Calculated properties

crystal; space group; theory; result
molybdic oxide-II; -; r²SCAN+U; "cell volume 103.8 Å³; number of atoms in the cell 8"
silver(I) sulfide; Pn-3m, #224; r2SCAN; "cell volume 156.1 Å³; number of formula units Z 2"